Calculated properties

Within r²SCAN+U, Ni3PdO6 (R3) is found to have an elastic constant (C15) of 9.3 GPa.
Within r²SCAN, 3R-CaGe2 is found to have an elastic constant (C11) of 120 GPa, an elastic constant (C12) of 26.5 GPa, an elastic constant (C13) of 24.3 GPa, an elastic constant (C33) of 125 GPa, an elastic constant (C44) of 43.0 GPa and an elastic constant (C14) of 5.0 GPa.
Within r²SCAN, tetragonal ordered TiPdAgIn0.5Al0.5 (P-4m2) is found to have an elastic constant (C11) of 211 GPa, an elastic constant (C12) of 69.8 GPa, an elastic constant (C13) of 129 GPa, an elastic constant (C33) of 144 GPa, an elastic constant (C44) of 77.5 GPa and an elastic constant (C66) of 18.3 GPa.
Ba2BiMnS5 (Cmc21) was studied in r²SCAN+rVV10, where its elastic constant (C11) equals 94.9 GPa, its elastic constant (C12) equals 30.4 GPa, its elastic constant (C13) equals 39.8 GPa, its elastic constant (C22) equals 64.0 GPa, its elastic constant (C23) equals 29.1 GPa and its elastic constant (C33) equals 59.1 GPa.
Within r²SCAN and HSE06, monoclinic Ca4EuO10B3 (Cm) is found to have an elastic constant (C46) of 3.8 GPa.
MgNiCo5O12 (P1) was studied in r²SCAN+U+rVV10, where its elastic constant (C11) equals 358 GPa, its elastic constant (C12) equals 103 GPa, its elastic constant (C13) equals 30.1 GPa, its elastic constant (C22) equals 361 GPa, its elastic constant (C23) equals 30.3 GPa and its elastic constant (C33) equals 84.8 GPa.
cubic SnPtZr6 (Pm-3) was studied in r²SCAN, where its elastic constant (C11) equals 217 GPa, its elastic constant (C12) equals 68.7 GPa and its elastic constant (C44) equals 36.9 GPa.
triclinic C12H10N2S2Sn (P-1) was studied in r²SCAN+rVV10, where its elastic constant (C24) equals 1.9 GPa, its elastic constant (C25) equals 1.2 GPa, its elastic constant (C26) equals 0.7 GPa, its elastic constant (C34) equals 1.2 GPa, its elastic constant (C35) equals 0.3 GPa and its elastic constant (C36) equals 0.0 GPa.
orthorhombic InTi3N (Cmmm) was studied in r²SCAN, where its elastic constant (C55) equals 78.9 GPa and its elastic constant (C66) equals 93.3 GPa.
Within r²SCAN+rVV10 and PBEsol+U, MnIn2Se2S2 (C2) is found to have an elastic constant (C44) of 25.0 GPa, an elastic constant (C55) of 8.5 GPa, an elastic constant (C66) of 24.3 GPa, an elastic constant (C15) of -0.9 GPa, an elastic constant (C25) of -0.4 GPa and an elastic constant (C35) of 0.6 GPa.
Within r²SCAN, orthorhombic ordered Ba0.5Sr1.5Sn (Pmc21) is found to have an elastic constant (C44) of 15.5 GPa, an elastic constant (C55) of 22.4 GPa and an elastic constant (C66) of 15.9 GPa.
monoclinic CsLi2S3H3 (P21/m) was studied in r²SCAN, where its elastic constant (C44) equals 7.9 GPa, its elastic constant (C55) equals 7.9 GPa, its elastic constant (C66) equals 7.2 GPa, its elastic constant (C15) equals 1.4 GPa, its elastic constant (C25) equals 2.5 GPa and its elastic constant (C35) equals 1.3 GPa.